First-principles data

| Compound | Space group | Theory | Result |
|---|---|---|---|
| Mg3Pt2AuGa3 | P-62m | DFT-HSE06 | volume 17.5 A^3/atom |
| CuCoBr4 | I-4 | r2SCAN+U+rVV10 | spin splitting between the valence band edges 0.14 eV; E_CBM(opposite spin) − E_CBM 2.07 eV |